Simulation summary

* Sn2NaAs2 in R-3m: G₀W₀@r2SCAN narrowing of the bands at the Fermi level by G0W0 from r2SCAN -3 %, occupied bandwidth by G0W0 from r2SCAN 7.73 eV, quasiparticle weight Z at the Fermi level by G0W0 from r2SCAN 0.701